Calculated properties

ScAuAgGa [F-43m, No. 216], (1 1 0)-oriented surface, 6.9 Å thick film | vdW-DF (remark: doubtful: the cells may differ in a second way, such as a distortion that only some of them made, so their differences needn't come from the stated change) | work function φ: 3.81 eV
Gd5As2O10I [C2/m, No. 12], T = 600 K | r2SCAN meta-GGA | cubic anharmonicity of the forces at classical thermal amplitudes as a percentage of the harmonic term: 21 | percentage contribution of four-phonon processes to the scattering of heat-carrying phonons: 16 | percent of lattice heat conduction due to interband phonon tunneling: 34
Pb2FeWO6 [Fm-3m] | GGA-PBEsol | magnetization M: 0.40 μ_B/atom
Ni2PdSn4 [C2/m, No. 12] | r2SCAN meta-GGA | magnetization M: 0.00 μ_B/atom
antiperovskite Ho3AlC | r2SCAN meta-GGA | K0: 87 GPa
ScIn2 [I41/amd] | r2SCAN meta-GGA (remark: metallic, and in good metals electrons carry most of the heat) | B/G ratio: 1.84 | longitudinal elastic wave velocity (vl): 4.19 km s⁻¹ | transverse elastic wave velocity vt: 2.35 km s⁻¹ | mean sound speed: 2.62 km s⁻¹ | ΘD: 276 K | glass limit of κ_lat: 0.62 W/m·K
SrLaFeTiO6 [F-43m, No. 216] | r2SCAN+U and HSE06 (remark: has imaginary modes) | electronic dielectric constant: 5.10 | refr. index: 2.26 | birefringence: 0.000 | below-bandgap Fresnel reflectance: 0.149 | electronic contribution to the polarizability: 16.6 Å³ per formula unit | highest infrared-active longitudinal optical mode frequency: 765 cm^-1
AgAsTeO6 [P-31c, No. 163], N(O) center | r2SCAN with HSE06 band edges | acceptor ionization energy (0/-): 1.31 eV | (0/-) charge transition level below the CBM: 0.80 eV
La4Co2Ni5 [P2/m, No. 10] | r2SCAN meta-GGA | La 5d PDOS at EF (states/eV/La atom): 0.46 | La 4f PDOS at EF (states/eV/La atom): 0.055 | Co 3d PDOS at EF (states/eV/Co atom): 0.46 | Ni 3d PDOS at EF (states/eV/Ni atom): 0.35
zircon terbium vanadate (100) with a cubic V3Sb(111) overlayer | r2SCAN+rVV10 | shortest interfacial contact distance: 1.92 Å | interface dipole barrier: -0.742 eV
Cu2O [I41/amd], at 300 K | r2SCAN meta-GGA | phonon thermal conductivity (κph): 2.5 W/m·K | kL (no isotope scattering): 2.5 W/m·K | lattice thermal conductivity including grain-boundary scattering (100 nm grains): 2.3 W/m·K | lattice component of thermal diffusivity: 0.83 mm²/s | heat capacity at constant volume (Cv): 3.06 MJ/(m³ K) | mode-heat-capacity-weighted average anharmonic linewidth as a percentage of frequency: 7.6 [experimental value: Cu2O (Pn-3m): thermal conductivity = 0.0558 W/(cm K) (299.6 K, 99.96% pure, large single crystal)]
Hf4RhCu3 [Pmmm, No. 47] | r2SCAN meta-GGA | ρλ along the worst axis: 31.0 ×10⁻¹⁶ Ω m²
AlAsO3 [R-3] | r2SCAN+rVV10 | mass-specific isochoric heat capacity at 298 K: 0.572 kJ/(kg K)
cubic silicon(100) with a cubic calcium sulfide (100) overlayer | r2SCAN+rVV10 | W_sep: 1.11 J m-2 | shortest interfacial contact distance: 2.34 Å | interface dipole barrier: -2.22 eV
CaAg2GeS3Se [P2_1, No. 4] | PET-OMat-S (machine-learned potential) | modulus of rigidity (Hill average): 13.60 GPa | VRH Young's modulus: 35.86 GPa | νH: 0.318 | polycrystalline longitudinal sound velocity: 3.466 km s⁻¹ | speed of sound (shear waves, polycrystal): 1.789 km s⁻¹ | elastic Debye temperature θD: 205.1 K
CoFeF4 [Pnc2, No. 30] | r2SCAN+U | nearest-neighbour Co–F distance: 2.03 Å | nearest-neighbour Fe–F distance: 2.03 Å
SrCa2Br6 [C2/m] | r2SCAN+rVV10 | calculated band gap energy Eg of the free-standing monolayer: 5.61 eV | calculated lowest single-layer direct bandgap: 5.63 eV
RbTaOBr4 [C2] | r2SCAN+rVV10 | mean Rb Bader volume: 26.3 Å^3 | mean Ta Bader volume: 11.2 Å^3 | mean O Bader volume: 14.8 Å^3 | mean Br Bader volume: 35.5 Å^3
Sr2Ni(PO4)2 [P2_1/c, No. 14] | r2SCAN+U | m*h,b: 4.2 mₑ | c-axis hole mass mh,c: 9.3 mₑ
K2NaFeO3 [Cmme, No. 67] | r2SCAN+U | K 3p electron count per atom (filled states): 6.0 | occupied K 3p band center relative to the valence band maximum: -13.15 eV | Fe 3d electron count per atom (filled states): 5.8 | occupied Fe 3d band center relative to the valence band maximum: -4.58 eV | O 2p electron count per atom (filled states): 5.3 | occupied O 2p band center relative to the valence band maximum: -1.67 eV
BiRhTiO6 [P312, No. 149] | r2SCAN meta-GGA | per-axis rms displacement of Bi atoms from equilibrium at 0 K: 0.029 Å | per-axis rms displacement of Rh atoms from equilibrium at 0 K: 0.031 Å | per-axis rms displacement of Ti atoms from equilibrium at 0 K: 0.044 Å | per-axis rms displacement of O atoms from equilibrium at 0 K: 0.056 Å
SrMg2InZn [I4mm] | GGA-PBEsol | C33: 60.09 GPa | C44: 27.48 GPa | ħω_p (directional average): 5.974 eV | unscreened plasma energy in the basal plane: 6.045 eV | Drude ħω_p (c-axis component): 5.830 eV | ρ0λ averaged over transport directions: 10.73 10⁻¹⁶ Ω m²
ordered Cs0.5Li0.5F [C2/c, No. 15], valence-band holes | r2SCAN + SOC (remark: The holes are so heavy that they may hop rather than move in bands, which the calculation assumes) | maximum power factor divided by relaxation time at 300 K: 12 ×10¹⁰ W/(m K² s) | maximum power factor divided by relaxation time at 600 K: 13 ×10¹⁰ W/(m K² s) | maximum power factor divided by relaxation time at 900 K: 12 ×10¹⁰ W/(m K² s)
hexagonal lanthanum oxide [P-3m1, No. 164], Vac(La)–N(O) pair | HSE06 hybrid DFT (remark: the host may rearrange around N_O–v_La(0)) | metastable acceptor ionization energy (0/-): 2.73 eV | metastable (0/-) charge transition level below the CBM: 2.57 eV